DFT results

## Cd2HfO4 (space group No. 12)
hybrid DFT (HSE06) results
conventional cell volume: 197.5 Å³
number of atoms in the cell: 14
volume per atom: 14.11 Å³

## LuNbSe4 (space group No. 15)
hybrid DFT (HSE06) results
cell volume (Z = 4): 578.7 Å³

## RbAtF2 (space group R-3m)
DFT (r2SCAN) results
volume of the unit cell (hexagonal axes): 357.1 Å³
number of formula units Z: 3

## Au2Te2S (space group No. 12)
hybrid DFT (HSE06) results
unit-cell volume: 597.8 Å³
number of atoms in the cell: 20

## CsNb6S8 (space group No. 174)
DFT-PBEsol results
volume of the conventional unit cell (Z = 1): 270.9 Å³

## RhCuSe4 (space group No. 10)
DFT-PBEsol results
volume of the conventional unit cell: 116.6 Å³
number of formula units Z: 1

## orthorhombic LaTaO4
hybrid DFT (HSE06) results
volume of the unit cell: 328.6 Å³
number of formula units Z: 4

## NdAlTeO6 (space group P-31c)
DFT (r2SCAN) results
volume of the conventional unit cell (18 atoms): 226.8 Å³

## Al5CrO6(OH)6 (space group No. 6)
r2SCAN+U results
volume of the conventional unit cell: 172.6 Å³
number of atoms in the cell: 24

## PbGe4SeSTe3 (space group Cm)
DFT (r2SCAN) results
conventional cell volume (40 atoms): 1086 Å³

## GaAl3N3As (space group No. 6)
DFT-PBEsol results
volume of the conventional unit cell: 105.3 Å³
number of formula units Z: 1
volume per atom: 13.16 Å³

## Ba3Mn5O8 (space group No. 81)
r2SCAN+U results
volume of the conventional unit cell: 263.7 Å³
number of formula units Z: 1
volume per atom: 16.48 Å³

## CsCl-type ScCo
HISS results
cell volume (2 atoms): 34.06 Å³

## Pt3PdS8 (space group No. 166)
rev-vdW-DF2 results
cell volume V (hexagonal axes): 713.0 Å³
number of formula units Z: 3
volume per atom: 19.81 Å³

## BeMg3Te3S (space group No. 8)
DFT (r2SCAN) results
conventional cell volume: 443.9 Å³
number of atoms in the cell: 16

## TlAlF4 (space group C2/c)
DFT-PBEsol results
unit cell volume: 325.9 Å³
number of atoms in the cell: 24
volume per atom: 13.58 Å³

## MgS2 (space group No. 58)
DFT (LDA) results
unit cell volume (6 atoms): 111.2 Å³
volume per atom: 18.54 Å³

## Co8In (space group No. 139)
DFT (r2SCAN) results
unit cell volume: 212.6 Å³
number of formula units Z: 2

## Co2Cu3 (space group No. 12)
DFT-PBEsol results
unit cell volume: 109.2 Å³
number of atoms in the cell: 10

## LuRhF6 (space group R-3)
r2SCAN-L results
volume of the unit cell (hexagonal axes, Z = 3): 336.3 Å³

## Rb2TlCu2Cl6 (space group P-1)
r2SCAN+U+rVV10 results
volume of the unit cell (Z = 2): 610.9 Å³

## Ge2C3 (space group No. 160)
DFT-PBEsol results
cell volume V (hexagonal axes, 30 atoms): 322.6 Å³

## TaGe32Si31 (space group No. 215)
DFT (r2SCAN) results
unit cell volume (64 atoms): 1375 Å³

## RbCaSb (space group P-6m2)
r2SCAN+rVV10 results
cell volume (3 atoms): 132.6 Å³
volume per atom: 44.21 Å³